crystal, space group, case, method, remark, result
CaNiGa3, "I4mm, #107", -, r2SCAN meta-GGA, -, E_above_hull 52 meV per atom; E_coh 3.53 eV atom⁻¹; N(E_F) 0.44 per eV per atom; bare Sommerfeld coefficient 5.15 mJ/(mol K²); density 5.71 g/cm^3
NbNiSi2, "P4/nmm, #129", -, PBEsol+DMFT, -, Sommerfeld coefficient γ 11.852 mJ/(mol K²)
CoIn2, -, "(101) slab, about 8 Å thick, with Ir for the outermost Co", PBEsol+DMFT, -, Sommerfeld coefficient γ 8.577 mJ/(mol K²)
amorphous N55Si40H5 at 2.577 g/cm³, -, -, r2SCAN+rVV10, a learned potential made the glass; the glass is under strong stress, phonon entropy S_ph (T = 300 K) 1.24 k_B per atom; energy of zero-point motion 115 meV per atom
Co3RuNi4Si4, "Cc, #9", -, PBEsol+DMFT, -, Sommerfeld coefficient γ 38.02 mJ/(mol K²)
Ti2Nb3Zn3, "Pmmm, #47", -, r2SCAN meta-GGA, -, E_above_hull 61 meV per atom; E_coh 4.25 eV atom⁻¹; N(E_F) 0.65 per eV per atom; bare Sommerfeld coefficient 12.16 mJ/(mol K²); density 7.34 g/cm^3
YRhPtSi2, P4/nmm, -, r2SCAN meta-GGA, -, E_above_hull 0.0 meV per atom; E_coh 6.12 eV atom⁻¹; N(E_F) 0.30 per eV per atom; bare Sommerfeld coefficient 3.50 mJ/(mol K²); density 8.79 g/cm^3; formation energy with SOC -1.199 eV atom⁻¹
Ti2RuOs, Fm-3m, "double counting: fixed, bands: r2scan, kelvin: 600", r2SCAN+DMFT at 600 K with a fixed double counting, -, "proportion of states on the magnetic ions at the poorer edge of the DMFT band gap, defined as 0 if the gap is absent or set by a broad band 0.00 %; electronic heat capacity coefficient by DMFT 1.6 mJ/(mol K²)"